At the PET-OMat-S (machine-learned potential) level, V3Ta5 (P4/mmm) (remark: without LO-TO splitting) shows a highest-frequency Γ mode without LO–TO splitting of 215 1/cm.